DFT results

Within HISS, a Mo atom occupying a Sn lattice site in chalcopyrite CdSnP2 (space group I-42d) (1 in every 8 substituted) is found to have a calculated widest gap in the density of states around EF of 1.674 eV, a calculated E_gap (HOMO-LUMO) of 1.674 eV, a total magnetic moment per cell of 2 μB and a maximum site-projected spin moment of 1.452 μB. Experimentally, undoped CdSnP2 (chalcopyrite, I-42d) has a band gap of 1.17 eV (298 K, direct).